Formula  Theory  Remark  Result
In<sub>0.25</sub>Al<sub>0.75</sub>P/GaAs<sub>0.5</sub>P<sub>0.5</sub> (substrate: Al<sub>0.9375</sub>Ga<sub>0.0625</sub>P(110))  HSE06+SOC  -  barrier height for electrons going from the first layer to the second layer 0.510 eV; barrier height for holes going from the first layer to the second layer -0.658 eV; computed energy gap of the first layer 1.94 eV; computed energy gap of the second layer 1.79 eV
MgSe<sub>0.9375</sub>Te<sub>0.0625</sub>/ZnSe<sub>0.375</sub>Te<sub>0.625</sub> (substrate: InP(001))  HSE06+SOC  -  barrier height for electrons going from the first layer to the second layer -0.060 eV; barrier height for holes going from the first layer to the second layer -1.267 eV; computed energy gap of the first layer 3.183 eV; computed energy gap of the second layer 1.857 eV
Sr0.5Pb0.5SnO3/BaHf0.75Ti0.25O3 on La0.5Bi0.5ScO3(001)  a dielectric-dependent hybrid+SOC  this method failed a lab check: barrier for electrons  barrier height for electrons going from the first layer to the second layer 0.573 eV
InP/In<sub>0.875</sub>Al<sub>0.125</sub>As<sub>0.375</sub>P<sub>0.625</sub> (substrate: InP(001))  HSE06+SOC  -  barrier height for electrons going from the first layer to the second layer -0.012 eV; barrier height for holes going from the first layer to the second layer -0.151 eV; computed energy gap of the first layer 1.384 eV; computed energy gap of the second layer 1.221 eV
LaGa<sub>0.25</sub>Y<sub>0.75</sub>O<sub>3</sub>/SrHfO<sub>3</sub> (substrate: BaHf<sub>0.25</sub>Ti<sub>0.75</sub>O<sub>3</sub>(001))  a dielectric-dependent hybrid+SOC  this method failed a lab check: barrier for electrons  barrier height for electrons going from the first layer to the second layer -0.495 eV
Si<sub>0.46875</sub>Ge<sub>0.53125</sub>/Si<sub>0.75</sub>Ge<sub>0.25</sub> (substrate: Si<sub>0.75</sub>Ge<sub>0.25</sub>(001))  HSE06+SOC  -  barrier height for electrons going from the first layer to the second layer -0.144 eV; barrier height for holes going from the first layer to the second layer 0.285 eV; computed energy gap of the first layer 0.879 eV; computed energy gap of the second layer 1.020 eV
Sr0.5Pb0.5HfO3/BaHf0.75Ge0.25O3 on BaHf0.75Ge0.25O3(001)  a dielectric-dependent hybrid+SOC  this method failed a lab check: barrier for electrons  barrier height for electrons going from the first layer to the second layer 0.554 eV
Al<sub>0.0625</sub>Ga<sub>0.9375</sub>N/Al<sub>0.3125</sub>Ga<sub>0.6875</sub>N (substrate: GaN(0001))  HSE06+SOC  -  barrier height for electrons going from the first layer to the second layer 0.271 eV; computed energy gap of the first layer 3.346 eV; computed energy gap of the second layer 3.795 eV
In<sub>0.75</sub>Ga<sub>0.25</sub>As/AlAs (substrate: In<sub>0.3</sub>Ga<sub>0.7</sub>As(110))  HSE06+SOC  -  barrier height for electrons going from the first layer to the second layer 0.721 eV; barrier height for holes going from the first layer to the second layer 0.685 eV; computed energy gap of the first layer 0.495 eV; computed energy gap of the second layer 1.90 eV
CdSe/Al<sub>0.6875</sub>Ga<sub>0.3125</sub>P<sub>0.125</sub>Sb<sub>0.875</sub> (substrate: GaSb(110))  HSE06+SOC  this method failed a lab check: barrier for electrons  barrier height for electrons going from the first layer to the second layer 1.157 eV
InAs/Al0.5625Ga0.4375As0.125Sb0.875 on InP(001)  HSE06+SOC  -  barrier height for electrons going from the first layer to the second layer 1.11 eV; barrier height for holes going from the first layer to the second layer -0.393 eV; computed energy gap of the first layer 0.319 eV; computed energy gap of the second layer 1.03 eV
In<sub>0.5</sub>Al<sub>0.5</sub>As/In<sub>0.75</sub>Ga<sub>0.25</sub>As (substrate: InAs<sub>0.0625</sub>P<sub>0.9375</sub>(001))  HSE06+SOC  -  barrier height for electrons going from the first layer to the second layer -0.642 eV; barrier height for holes going from the first layer to the second layer -0.320 eV; computed energy gap of the first layer 1.407 eV; computed energy gap of the second layer 0.445 eV
LaScO3/Ba0.5Pb0.5Hf0.75Ti0.25O3 on PrScO3(001)  a dielectric-dependent hybrid+SOC  this method failed a lab check: barrier for electrons  barrier height for electrons going from the first layer to the second layer -1.884 eV
InAs<sub>0.875</sub>P<sub>0.125</sub>/In<sub>0.9375</sub>Ga<sub>0.0625</sub>P (substrate: InP(001))  HSE06+SOC  -  barrier height for electrons going from the first layer to the second layer 0.410 eV; barrier height for holes going from the first layer to the second layer 0.508 eV; computed energy gap of the first layer 0.447 eV; computed energy gap of the second layer 1.36 eV
Al0.625Ga0.375N/In0.25Al0.75N on Al0.625Ga0.375N(0001)  HSE06+SOC  -  barrier height for electrons going from the first layer to the second layer -0.731 eV; computed energy gap of the first layer 4.61 eV; computed energy gap of the second layer 3.55 eV
Ge/Si<sub>0.46875</sub>Ge<sub>0.53125</sub> (substrate: Ge(110))  HSE06+SOC  -  barrier height for electrons going from the first layer to the second layer -0.117 eV; barrier height for holes going from the first layer to the second layer 0.298 eV; computed energy gap of the first layer 0.716 eV; computed energy gap of the second layer 0.897 eV
Al<sub>0.5625</sub>Ga<sub>0.4375</sub>As<sub>0.0625</sub>Sb<sub>0.9375</sub>/In<sub>0.0625</sub>Al<sub>0.875</sub>Ga<sub>0.0625</sub>As<sub>0.1875</sub>Sb<sub>0.8125</sub> (substrate: GaSb(110))  HSE06+SOC  -  barrier height for electrons going from the first layer to the second layer 0.002 eV; barrier height for holes going from the first layer to the second layer 0.195 eV; computed energy gap of the first layer 1.265 eV; computed energy gap of the second layer 1.462 eV
GaAs/Al<sub>0.5625</sub>Ga<sub>0.4375</sub>As<sub>0.8125</sub>P<sub>0.1875</sub> (substrate: GaAs(001))  HSE06+SOC  -  barrier height for electrons going from the first layer to the second layer 0.226 eV; barrier height for holes going from the first layer to the second layer 0.389 eV; computed energy gap of the first layer 1.304 eV; computed energy gap of the second layer 1.920 eV
Al<sub>0.125</sub>Ga<sub>0.875</sub>Sb/In<sub>0.125</sub>Ga<sub>0.875</sub>Sb (substrate: In<sub>0.0625</sub>Ga<sub>0.9375</sub>Sb(001))  HSE06+SOC  -  barrier height for electrons going from the first layer to the second layer -0.158 eV; barrier height for holes going from the first layer to the second layer -0.0786 eV; computed energy gap of the first layer 0.671 eV; computed energy gap of the second layer 0.435 eV
AlAs<sub>0.5625</sub>P<sub>0.4375</sub>/In<sub>0.25</sub>Al<sub>0.75</sub>As<sub>0.25</sub>P<sub>0.75</sub> (substrate: GaAs(001))  HSE06+SOC  -  barrier height for electrons going from the first layer to the second layer 0.086 eV; barrier height for holes going from the first layer to the second layer -0.002 eV; computed energy gap of the first layer 1.914 eV; computed energy gap of the second layer 1.998 eV
In0.5Ga0.5P/GaP on GaAs0.75P0.25(001)  HSE06+SOC  -  barrier height for electrons going from the first layer to the second layer -0.137 eV; barrier height for holes going from the first layer to the second layer -0.0788 eV; computed energy gap of the first layer 1.97 eV; computed energy gap of the second layer 1.76 eV
GaP/Al<sub>0.4375</sub>Ga<sub>0.5625</sub>P (substrate: GaP(001))  HSE06+SOC  -  barrier height for electrons going from the first layer to the second layer -0.257 eV; barrier height for holes going from the first layer to the second layer 0.255 eV; computed energy gap of the first layer 2.218 eV; computed energy gap of the second layer 2.216 eV
AlAs<sub>0.75</sub>P<sub>0.25</sub>/In<sub>0.375</sub>Al<sub>0.625</sub>P (substrate: GaAs(001))  HSE06+SOC  -  barrier height for electrons going from the first layer to the second layer 0.032 eV; barrier height for holes going from the first layer to the second layer 0.168 eV; computed energy gap of the first layer 1.941 eV; computed energy gap of the second layer 2.141 eV
AlAs<sub>0.375</sub>P<sub>0.625</sub>/AlP (substrate: AlP(001))  HSE06+SOC  -  barrier height for electrons going from the first layer to the second layer -0.0308 eV; barrier height for holes going from the first layer to the second layer 0.328 eV; computed energy gap of the first layer 1.95 eV; computed energy gap of the second layer 2.25 eV
In<sub>0.6875</sub>Al<sub>0.3125</sub>As<sub>0.375</sub>P<sub>0.625</sub>/InAs<sub>0.4375</sub>P<sub>0.5625</sub> (substrate: InP(001))  HSE06+SOC  -  barrier height for electrons going from the first layer to the second layer -0.443 eV; barrier height for holes going from the first layer to the second layer -0.215 eV; computed energy gap of the first layer 1.55 eV; computed energy gap of the second layer 0.896 eV
Hg0.4375Cd0.5625S/Hg0.0625Cd0.9375S on InP(001)  HSE06+SOC  -  barrier height for electrons going from the first layer to the second layer 0.436 eV; barrier height for holes going from the first layer to the second layer 0.258 eV; computed energy gap of the first layer 1.27 eV; computed energy gap of the second layer 1.96 eV
KTaO<sub>3</sub>/CaZr<sub>0.75</sub>Hf<sub>0.25</sub>O<sub>3</sub> (substrate: Ba<sub>0.5</sub>Pb<sub>0.5</sub>SnO<sub>3</sub>(001))  a dielectric-dependent hybrid+SOC  this method failed a lab check: barrier for electrons  barrier height for electrons going from the first layer to the second layer 2.041 eV
β-Al<sub>1.5</sub>Ga<sub>0.5</sub>O<sub>3</sub>/β-Al<sub>0.25</sub>Ga<sub>1.75</sub>O<sub>3</sub> (substrate: β-Al<sub>1.25</sub>Ga<sub>0.75</sub>O<sub>3</sub>(001))  a dielectric-dependent hybrid+SOC  -  barrier height for electrons going from the first layer to the second layer -1.226 eV; computed energy gap of the first layer 6.972 eV; computed energy gap of the second layer 5.494 eV
GaAs<sub>0.75</sub>Sb<sub>0.25</sub>/In<sub>0.75</sub>Ga<sub>0.25</sub>As (substrate: In<sub>0.375</sub>Al<sub>0.625</sub>As(001))  HSE06+SOC  -  barrier height for electrons going from the first layer to the second layer -0.429 eV; barrier height for holes going from the first layer to the second layer 0.148 eV; computed energy gap of the first layer 0.742 eV; computed energy gap of the second layer 0.460 eV
BaHf<sub>0.5</sub>Ti<sub>0.5</sub>O<sub>3</sub>/SrSnO<sub>3</sub> (substrate: BaHf<sub>0.5</sub>Ti<sub>0.5</sub>O<sub>3</sub>(001))  a dielectric-dependent hybrid+SOC  this method failed a lab check: barrier for electrons  barrier height for electrons going from the first layer to the second layer -0.620 eV
GaAs<sub>0.5625</sub>P<sub>0.4375</sub>/In<sub>0.375</sub>Ga<sub>0.625</sub>P (substrate: GaAs(001))  HSE06+SOC  -  barrier height for electrons going from the first layer to the second layer -0.019 eV; barrier height for holes going from the first layer to the second layer 0.298 eV; computed energy gap of the first layer 1.672 eV; computed energy gap of the second layer 1.951 eV
GaAs<sub>0.0625</sub>Sb<sub>0.9375</sub>/AlAs (substrate: In<sub>0.47</sub>Al<sub>0.53</sub>As(001))  HSE06+SOC  -  barrier height for electrons going from the first layer to the second layer -0.281 eV; barrier height for holes going from the first layer to the second layer 1.29 eV; computed energy gap of the first layer 0.666 eV; computed energy gap of the second layer 1.67 eV